Simulation summary

crystal & space group & functional & B0 (RPA) [GPa] \\
\hline
Y2BiO2 & I4/mmm & the RPA on the bulk modulus (on r2SCAN's orbitals) & 78.2 \\